First-principles data

trigonal TmTh2Pt2AgSn3 (space group P3m1), carriers: holes by PBEsol, with HSE06's band energies -> full-matrix-element hole mobility along the axis where it is largest 490 cm² V⁻¹ s⁻¹, μ_h ⊥ c (tetragonal, trigonal or hexagonal) 490 cm² V⁻¹ s⁻¹, μ_h along c (tetragonal, trigonal or hexagonal) 220 cm² V⁻¹ s⁻¹, weighted hole mobility μ(m*_DOS/m_e)^(3/2) 280 cm² V⁻¹ s⁻¹, hole transport relaxation time τ_h 96 fs, magnitude of the thermoelectric power α for hole doping of 10¹⁸ cm⁻³ within that model 420 μV/K
hexagonal ordered W0.5Mo0.5Se2 (space group P-6m2), carriers: holes by PBEsol, with HSE06's band energies -> full-matrix-element hole mobility along the axis where it is largest 1500 cm² V⁻¹ s⁻¹, basal-plane μ_p 1500 cm² V⁻¹ s⁻¹, μ_h along c (tetragonal, trigonal or hexagonal) 54 cm² V⁻¹ s⁻¹, weighted hole mobility μ(m*_DOS/m_e)^(3/2) 760 cm² V⁻¹ s⁻¹, hole transport relaxation time τ_h 300 fs, magnitude of the thermoelectric power α for hole doping of 10¹⁸ cm⁻³ within that model 410 μV/K